Simulation summary

## Y6CaTe8 (Fm-3m, No. 225)
r²SCAN+rVV10 results
bulk modulus: 58 GPa

## ZnLiP3O9 (P2_12_12_1, No. 19)
DFT-r2SCAN results
bulk modulus: 86 GPa